crystal, theory, remark, result
lead (111) on dimolybdenum carbide (111) (ζ-Fe2N structure), r2SCAN+rVV10, -, work of separation 2.02 J/m²; work of adhesion (at most twice the metal's surface energy) 0.93 J/m²; contact angle 0 degrees; spacing 1.69 Å
AlTe bilayer, r2SCAN+rVV10, this method failed a lab check: work of separation, work of separation 0.218 J/m²
"fcc copper (110) with an orthorhombic hafnium disilicide (021) overlayer, lattice match 2", r2SCAN+rVV10, -, work of separation 3.00 J/m²; shortest distance across 2.17 Å; contact potential 0.362 eV
rhombohedral sodium yttrium sulfide (0001) with a trigonal Zr5Te6 (10-10) overlayer, r2SCAN+rVV10, this method failed a lab check: work of separation, work of separation 0.284 J/m²
"I4/m Zr5Te4(100) on Fm-3m Cu(110), fit 3", r2SCAN+rVV10, -, work of separation 1.22 J/m²; shortest distance across 2.51 Å; contact potential -1.09 eV
rhombohedral Pd20Te7 (10-11) with a tetragonal Ti3Ge (101) overlayer, r2SCAN+rVV10, -, work of separation 3.92 J/m²; shortest distance across 2.49 Å; contact potential -1.11 eV
"bcc tungsten (111) with a bcc lithium (110) overlayer, lattice match 4", r2SCAN+rVV10, -, work of separation 2.51 J/m²; shortest distance across 2.69 Å; contact potential -1.03 eV
P63mc GaN(11-20) on P-31m CaSb2O6(10-12), r2SCAN+rVV10, -, work of separation 1.69 J/m²; shortest distance across 1.96 Å; interface dipole 0.555 eV
MgGa2Se4 bilayer, r2SCAN+rVV10, this method failed a lab check: work of separation, work of separation 0.249 J/m²
tetragonal FeNi (001) with a bcc lithium (100) overlayer, r2SCAN+rVV10, -, work of separation 2.28 J/m²; shortest distance across 2.54 Å; contact potential -1.54 eV
cubic titanium carbide (100) with a kagome CoSn (10-10) overlayer, r2SCAN+rVV10, -, work of separation 2.33 J/m²; shortest distance across 1.79 Å; contact potential -0.10 eV
trigonal SrZn2As2 (0001) with a tetragonal barium tungstate (101) overlayer, r2SCAN+rVV10, -, work of separation 0.55 J/m²; shortest distance across 2.05 Å; interface dipole -1.65 eV
orthorhombic titanium monosilicide (001) with a cubic LaMg2 (111) overlayer, r2SCAN+rVV10, -, work of separation 2.36 J/m²; shortest distance across 2.69 Å; contact potential -0.830 eV
trigonal BaMg2P2 (0001) with a trigonal barium zincate (0001) overlayer, r2SCAN+rVV10, -, work of separation 1.86 J/m²; shortest distance across 1.88 Å; interface dipole -0.306 eV
1T-PtTe2 (0001) with a rhombohedral nickel subsulfide (10-11) overlayer, r2SCAN+rVV10, -, work of separation 0.75 J/m²; shortest distance across 2.48 Å; contact potential 0.16 eV
silicon carbide (111)B [F-43m] with an orthorhombic silver selenate (001) overlayer, r2SCAN+rVV10, -, work of separation 4.73 J/m²; shortest distance across 1.46 Å; interface dipole -0.48 eV
cubic ErAuSn (100) with a tetragonal neodymium oxybromide (001) overlayer, r2SCAN+rVV10, -, work of separation 0.344 J/m²; shortest distance across 2.87 Å; interface dipole -0.441 eV
titanium disilicide (010) [Cmcm] with a L21 Co2FeAl (100) overlayer, r2SCAN+rVV10, -, work of separation 4.68 J/m²; shortest distance across 2.16 Å; contact potential -1.09 eV
Fm-3m CaSe(100) on Fm-3m GeTe(100), r2SCAN+rVV10, -, work of separation 0.669 J/m²; shortest distance across 3.03 Å; interface dipole -0.858 eV
rhombohedral alumina (0001) with a hexagonal LaCu2 (0001) overlayer, r2SCAN+rVV10, this method failed a lab check: work of separation, work of separation 1.68 J/m²
cobalt aluminide (110) on yttrium oxyfluoride (0001) (rhombohedral oxyfluoride structure), r2SCAN+rVV10, this method failed a lab check: a work of adhesion's change between two substrates, work of separation 0.43 J/m²; work of adhesion (at most twice the metal's surface energy) 0.43 J/m²; contact angle 147 degrees
"fcc copper (100) with a C15 ScNi2 (100) overlayer, lattice match 2", r2SCAN+rVV10, -, work of separation 3.73 J/m²; shortest distance across 2.42 Å; contact potential -0.278 eV
β-WP2 (021) with a hexagonal Zr5Si3 (10-11) overlayer, r2SCAN+rVV10, -, work of separation 3.74 J/m²; shortest distance across 2.23 Å; contact potential -2.17 eV
R-3m Bi2GeTe4(0001) on P63/mmc MoSe2(0001), r2SCAN+rVV10, -, work of separation 0.27 J/m²; shortest distance across 3.68 Å; interface dipole -0.03 eV